formula	symmetry	system	functional	result
triclinic Na2NiFeO4	P-1	-	r2SCAN+U	D_calc 4.56 g/cm³; decomposition energy (negative if stable) 9 meV/atom
monoclinic HfNbS4	P2/m	2D sheet, 2-layer slab	PBE+D3(BJ)	energy of cleavage 0.5 J/m^2